According to DFT-HSE06, Fe9Al8In4 (P1) (+2.25% biaxial strain in the (100) plane, other dimensions held) has a density of states within about 0.4 eV of the Fermi level of 0.231 states/eV per atom, a spin polarisation near the Fermi level of -15.99 % and a largest spin moment on one atom of 2.834 μB.
At the DFT-r2SCAN level, AgPt2B (Cmmm) shows a density of states within about 0.4 eV of the Fermi level of 0.325 states/eV per atom.
At the HSEsol level, Sc3C2Sb (P63/mmc) shows a density of states within about 0.4 eV of the Fermi level of 0.425 states/eV per atom.
At the DFT-r2SCAN level, Fe5CoAl3Si3 (Imm2) shows a density of states within about 0.4 eV of the Fermi level of 0.574 states/eV per atom, a highest zone-centre vibration of the computed cell of 418.8 cm⁻¹ and an energy of mixing from Co2AlSi and Fe2AlSi in the Fm-3m structure of -24.23 meV/atom.
According to DFT-PBEsol, kotulskite (PdTe) (P63/mmc) (remark: doubtful) has a density of states within about 0.4 eV of the Fermi level of 0.436 states/eV per atom.
According to HSEsol, Pt incorporated on the Ni sublattice (Pt_Ni) in NiZr4P (P4/mcc) (12.5% Pt) has a density of states within about 0.4 eV of the Fermi level of 0.648 states/eV per atom.
According to DFT-HSE06, Al6Tl4TiHf (Amm2) has a density of states within about 0.4 eV of the Fermi level of 0.362 states/eV per atom.
According to r2SCAN+rVV10, Mn incorporated on the Ti sublattice (Mn_Ti) in RhTiAs (Pnma) (1 in 8) has a density of states within about 0.4 eV of the Fermi level of 0.489 states/eV per atom, a spin polarisation near the Fermi level of 9.41 %, a net spin moment of the cell of 3.5 μB and a largest spin moment on one atom of 4.034 μB.